## C10H8AgN2O10V4 (P-1)
r²SCAN+rVV10 results
saturation magnetisation μ_0M_s: 0.030 T
spin polarization at the Fermi level: 100 %

## CrMnFeGa (F-43m)
r²SCAN results
E_form: -0.04 eV per atom

## Ba2V2OSe2F2 (I4/mmm)
r²SCAN results
effective mass of electrons: 0.50 m0

## Ba2NiGa (R3m)
r²SCAN+rVV10 results
free-carrier plasma frequency: 2.41 eV
square root of the mean-square Fermi velocity: 3.07 ×10⁵ m/s
ρλ: 29.3 ×10⁻¹⁶ Ω m²
lowest plasma frequency ω_p: 1.26 eV
maximum plasma energy ħω_p: 2.81 eV
ρλ product along the best axis: 22.7 ×10⁻¹⁶ Ω m²